Simulation summary

CdAs2 (I4122), inner-shell 3d5/2 electrons of As atoms | DFT-HSE06 | binding energy from the valence band top 40.10 eV